Calculated properties

[PBEsol+DMFT] orthorhombic Sn2CuAu2Co (Immm), -1.5% strain applied along the [100] axis (remark: not the ground state): linear specific heat coefficient γ = 15.984 mJ/(mol K²)